Simulation summary

* Al1 Ni1 [P2₁3, cubic]: EAM (force field) unit-cell volume 114.0 Å³, number of atoms in the cell 8
* alpha-CaB₄O₇: BEEF-vdW unit-cell volume 990.7 Å³, number of formula units Z 8, volume per atom 10.32 Å³
* Ti2Si [I4/mcm]: r2SCAN meta-GGA unit-cell volume (Z = 4) 185.0 Å³
* Sc2In2AlGaN6 [Pm]: GGA-PBE unit-cell volume 135.1 Å³, number of atoms in the cell 12
* Si6AsH3 [Cmc21]: HSEsol unit-cell volume (Z = 4) 670.4 Å³
* PdAuCu3In [P3m1]: HSEsol unit-cell volume (Z = 1) 85.75 Å³
* Al3 As4 Ga3 Sb2 [Cm, monoclinic]: GGA-PBE unit-cell volume 617.3 Å³, number of atoms in the cell 24
* Mg1 O5 Si2 [Pbam, orthorhombic]: r2SCAN meta-GGA unit-cell volume 279.7 Å³, number of formula units Z 4